Simulation summary

Q: What does r2SCAN give for a random solid solution of Ni₀.₇₅Co₂.₂₅B (space group No. 62)?
A: The mean absolute spin magnetic moment within Co atomic spheres is 1.54 μB, the mean absolute spin magnetic moment within Ni atomic spheres is 0.36 μB and the mean absolute spin magnetic moment within B atomic spheres is 0.08 μB.

Task: estimate the r2SCAN result for a random solid solution of Hf₀.₆₂₅Nb₀.₃₇₅O₂ (space group No. 14).
Answer: mean absolute spin magnetic moment within Nb atomic spheres 0.42 μB